strontium oxyorthosilicate (Sr3SiO5) (No. 215) by HSE06 -> volume of the unit cell (Z = 1) 142.6 Å³
indium gallium phosphide (In2GaP3) (No. 156) by SevenNet-l3i5 (machine-learned potential) -> volume of the conventional unit cell (6 atoms) 147.5 Å³
actinium scandium ruthenium oxide (AcScRuO6) (No. 149) by r2SCAN -> cell volume V 129.2 Å³, number of atoms in the cell 9
sodium metagallate (NaGaO2) (No. 160) by r2SCAN -> unit cell volume (hexagonal axes, 12 atoms) 124.5 Å³, volume per atom 10.38 Å³
cesium actinium plutonium oxide (Cs3Ac3PuO8) (No. 166) by r2SCAN+U -> unit cell volume (hexagonal axes, Z = 3) 1053 Å³
calcium iron titanium nitride (CaFeTi2N4) (No. 63) by r2SCAN -> unit cell volume (32 atoms) 348.8 Å³, volume per atom 10.90 Å³
cadmium tungsten nitride (Cd3WN4) (No. 121) by MACE-MPA-0 (machine-learned potential) -> cell volume 252.6 Å³, number of atoms in the cell 16, volume per atom 15.79 Å³
Sn2CGe (No. 156) by revPBE -> unit-cell volume 380.8 Å³, number of atoms in the cell 16, volume per atom 23.80 Å³
KGa3 intermetallic (No. 119) by r2SCAN+rVV10 -> volume of the unit cell 561.8 Å³, number of atoms in the cell 24
zirconium tin oxide (Zr3SnO8) (No. 121) by r2SCAN -> cell volume (24 atoms) 273.6 Å³
ScCuSi3 (P2/m) by r2SCAN -> unit-cell volume (Z = 2) 158.3 Å³
titanium orthosilicate (TiSiO4) (No. 65) by r2SCAN -> conventional cell volume (Z = 2) 109.4 Å³